Simulation summary

Task: estimate the DFT (PBEsol) result for MgTiAuLi (F-43m).
Answer: lowest optical-branch frequency at the BZ center (negative for an imaginary mode) 166.2 cm^-1

Task: estimate the hybrid DFT (HSE06) result for Ti2W (I4/mmm) (biaxial ε∥ = -1.5%, (001) plane).
Answer: lowest optical-branch frequency at the BZ center (negative for an imaginary mode) 176.9 cm^-1

Task: estimate the r2SCAN+rVV10 result for WPtS3Te (P3m1) (fixed VPtS3Te cell).
Answer: lowest optical-branch frequency at the BZ center (negative for an imaginary mode) 23.83 cm^-1

Task: estimate the MACE-MPA-0 (machine-learned potential) result for InGa4As2P3 (R3m) (fixed InAl4As2P3 cell).
Answer: lowest optical-branch frequency at the BZ center (negative for an imaginary mode) 45.05 cm^-1

Task: estimate the DFT (r2SCAN) result for Sn3Ge5 (Amm2).
Answer: lowest optical-branch frequency at the BZ center (negative for an imaginary mode) 45.44 cm^-1

Task: estimate the DFT (r2SCAN) result for ZnCd2Se3 (P3m1) (-3% uniaxial strain parallel to [0001]).
Answer: lowest optical-branch frequency at the BZ center (negative for an imaginary mode) 22.29 cm^-1

Q: What does DFT (r2SCAN) give for BeCu2Br4 (I-42m)?
A: The lowest optical-branch frequency at the BZ center (negative for an imaginary mode) is 50.68 cm^-1, the one-third of the trace of the high-frequency dielectric tensor is 3.968, the n_avg (long-wavelength limit, mean over directions) is 1.992 and the signed birefringence (nε − nω) is -0.010.

Q: What does DFT (r2SCAN) give for Hf3Au6Zn2Ga (Immm)?
A: The lowest optical-branch frequency at the BZ center (negative for an imaginary mode) is 23.44 cm^-1.

Task: estimate the HSE06+D3(BJ) result for Ga4Te3Se (Pm).
Answer: lowest optical-branch frequency at the BZ center (negative for an imaginary mode) 50.38 cm^-1

Q: What does DFT (PBEsol) give for PdAuIn2 (P4/mmm)?
A: The lowest optical-branch frequency at the BZ center (negative for an imaginary mode) is 59.77 cm^-1, the basal-plane ρe-ph at 300 K is 18.20 micro-ohm cm, the 300 K lattice-scattering resistivity along c is 21.79 micro-ohm cm, the λe-ph is 0.673 and the electron mean free path at 300 K is 6.510 nm.

Task: estimate the rVV10 result for Lu2PbI2 (R-3m) (biaxial ε∥ = -1.5%, (0001) plane).
Answer: lowest optical-branch frequency at the BZ center (negative for an imaginary mode) 54.02 cm^-1

Task: estimate the MACE-MPA-0+D3(BJ) (machine-learned potential) result for In3AlAs2Sb2 (P3m1) (under an applied pressure of 4 GPa).
Answer: lowest optical-branch frequency at the BZ center (negative for an imaginary mode) 16.84 cm^-1

Task: estimate the DFT (r2SCAN) result for BeCdSe2 (Cm) (under an applied pressure of 1.5 GPa).
Answer: lowest optical-branch frequency at the BZ center (negative for an imaginary mode) 37.62 cm^-1, one-third of the trace of the high-frequency dielectric tensor 6.164 and n_avg (long-wavelength limit, mean over directions) 2.483

Q: What does DFT (PBEsol) give for TiRh2Ge2 (I4/mmm) (biaxial ε∥ = +3%, (001) plane)?
A: The lowest optical-branch frequency at the BZ center (negative for an imaginary mode) is 47.17 cm^-1.

Task: estimate the DFT (PBEsol) result for TiNbMoCu (F-43m) (biaxial ε∥ = -1%, (001) plane).
Answer: lowest optical-branch frequency at the BZ center (negative for an imaginary mode) 169.0 cm^-1

Q: What does DFT (PBEsol) give for BaAu2B2 (I4/mmm)?
A: The lowest optical-branch frequency at the BZ center (negative for an imaginary mode) is 48.66 cm^-1.